| Crystal | Space group | Functional | Silicon electric field gradient (Vzz) [×10²¹ V/m²] | EFG asymmetry parameter η at the Si site | Antimony electric field gradient (Vzz) [×10²¹ V/m²] | EFG asymmetry parameter η at the Sb site | Magnitude of e²qQ/h at the Sb site [MHz] | Sb NQR frequency ν_NQR (highest line) [MHz] |
|---|---|---|---|---|---|---|---|---|
| La6SiSb2S3 | C2/m | r2SCAN+rVV10 | -0.40 | 0.89 | 1.96 | 0.66 | 25.8 | 7.22 |